Computed values

SrRhF₆(0 1 1̄) in P1̄, terminated by F over F and F by DFT-r2SCAN → outward displacement of the outermost F atoms relative to the slab centre -0.02 Å
TeSeO₄ in Cc, vacant O site (Vac(O)), at (0.5, 0.25, 0.82), Wyckoff 4a by DD-RSH-CAM → trap level E_t − E_v (2+/+) 2.31 eV, trap depth E_c − E_t (2+/+) 2.94 eV, trap level E_t − E_v (+/0) 2.47 eV, trap depth E_c − E_t (+/0) 2.77 eV, trap level E_t − E_v (0/−) 3.75 eV, trap depth E_c − E_t (0/−) 1.50 eV